DFT results

compound & symmetry & functional & remark & result \\
\hline
HfSn3S6Te2 & P3m1 & r²SCAN+D3(BJ) & - & cell volume 299.4 Å³; number of formula units Z 1; volume per atom 24.95 Å³ \\
ScB$_{4}$As$_{5}$ & #160 & GFN1-xTB (tight binding) & - & cell volume (hexagonal axes, Z = 3) 402.7 Å³ \\
In2Te5 & I4/m & DFT (PBEsol) & - & cell volume (14 atoms) 464.6 Å³ \\
TaNb2N3 & P-62c & r2SCAN meta-GGA & - & cell volume 137.0 Å³; number of atoms in the cell 12; volume per atom 11.41 Å³ \\
Cs$_{2}$InCrCl$_{6}$ & #225 & DFT (PBEsol) & not the ground state & cell volume (Z = 4) 1157 Å³; volume per atom 28.93 Å³ \\
Ba$_{4}$LiZn & #123 & HSE06 hybrid DFT & - & cell volume 288.3 Å³; number of formula units Z 1 \\
L12 SnNi$_{3}$ & #221 & DFT (PBE) & - & cell volume (4 atoms) 52.09 Å³ \\
La4Sn3PbO4 & I4mm & DFT (PBEsol) & - & cell volume 548.7 Å³; number of formula units Z 2 \\
BaAl$_{2}$ZrO$_{6}$ & #123 & SevenNet-0 (machine-learned potential) & - & cell volume 108.9 Å³; number of atoms in the cell 10 \\
GePb$_{2}$Si$_{2}$C$_{4}$Sn & #1 & PET-MAD-S 1.6 (machine-learned potential) & - & cell volume 162.9 Å³; number of formula units Z 1 \\
IrZn4 & C2/c & r2SCAN meta-GGA & - & cell volume (20 atoms) 275.2 Å³; volume per atom 13.76 Å³ \\
KTlBr$_{4}$ & #62 & r²SCAN+rVV10 & - & cell volume (Z = 4) 887.5 Å³; volume per atom 36.98 Å³ \\
B5PAsSb3 & R3m & r2SCAN meta-GGA & - & cell volume (hexagonal axes) 477.4 Å³; number of atoms in the cell 30; volume per atom 15.91 Å³ \\
KSbSeS & #9 & r²SCAN+rVV10 & - & cell volume 499.0 Å³; number of atoms in the cell 16 \\
V$_{6}$Au$_{2}$Al$_{2}$C$_{3}$ & #164 & r2SCAN meta-GGA & - & cell volume 162.1 Å³; number of formula units Z 1 \\
Zr$_{3}$SiN & #63 & HISS & - & cell volume 326.9 Å³; number of atoms in the cell 20 \\
SrPtAs & I41md & r2SCAN meta-GGA & - & cell volume 278.6 Å³; number of atoms in the cell 12 \\
γ-indium(II) selenide & - & r²SCAN+D4 & - & cell volume (hexagonal axes) 358.1 Å³; number of formula units Z 6; volume per atom 29.84 Å³ \\
Sc$_{3}$Ni$_{2}$Pt & #164 & DFT (PBEsol) & - & cell volume 96.11 Å³; number of formula units Z 1 \\
In$_{8}$N$_{5}$P$_{3}$ & #156 & DFT (PBEsol) & - & cell volume (16 atoms) 299.8 Å³ \\
Mg$_{2}$PdSi$_{2}$ & #127 & r²SCAN+SOC & - & cell volume (Z = 2) 167.3 Å³; volume per atom 16.73 Å³ \\
elemental silicon-III & - & GFN1-xTB (tight binding) & - & cell volume 322.6 Å³; number of atoms in the cell 16; volume per atom 20.16 Å³ \\
LaPd$_{4}$Al$_{3}$ & #166 & HISS & - & cell volume (hexagonal axes, Z = 3) 424.7 Å³ \\
AlTi$_{3}$N$_{5}$ & #8 & r2SCAN meta-GGA & - & cell volume (Z = 2) 190.8 Å³ \\